Simulation summary

Q: What does r²SCAN give for MgHf2 in I4/mmm?
A: The volume of the unit cell is 136.0 Å³ and the number of formula units Z is 2.

Q: What does r²SCAN give for CaCu$_2$Se$_2$ in No. 164?
A: The volume of the unit cell (5 atoms) is 97.45 Å³.

Q: What does HSE give for ScTi$_3$N$_4$ in No. 221?
A: The volume of the unit cell (8 atoms) is 77.85 Å³.

Q: What does MACE-MPA-0 (machine-learned potential) give for GeSn$_4$S$_5$ in No. 166?
A: The volume of the unit cell (hexagonal axes) is 722.6 Å³ and the number of atoms in the cell is 30.

Q: What does PET-OMat-S (machine-learned potential) give for γ-Ge$_3$N$_4$?
A: The volume of the unit cell is 573.2 Å³ and the number of formula units Z is 8.

Q: What does r²SCAN give for Cu$_{31}$S$_{16}$ in No. 1?
A: The volume of the unit cell is 694.7 Å³, the number of formula units Z is 1 and the volume per atom is 14.78 Å³.

Q: What does PET-MAD-S 1.6 (machine-learned potential) give for GeSiCSn in P3m1?
A: The volume of the unit cell (4 atoms) is 73.82 Å³.

Task: estimate the GGA-PBE result for epsilon-CoSi.
Answer: volume of the unit cell (Z = 4) 87.78 Å³

Q: What does SevenNet-0 (machine-learned potential) give for CaTl$_2$PbBr$_6$ in No. 146?
A: The volume of the unit cell (hexagonal axes) is 1146 Å³ and the number of atoms in the cell is 30.

Q: What does GGA-PBEsol give for Cr$_5$Si in No. 65?
A: The volume of the unit cell is 134.3 Å³ and the number of atoms in the cell is 12.

Q: What does r²SCAN give for ZrTi$_4$N in No. 15?
A: The volume of the unit cell is 383.8 Å³, the number of atoms in the cell is 24 and the volume per atom is 15.99 Å³.

Task: estimate the r²SCAN+rVV10 result for K$_2$SnSe$_3$ in No. 2.
Answer: volume of the unit cell 390.1 Å³ and number of formula units Z 2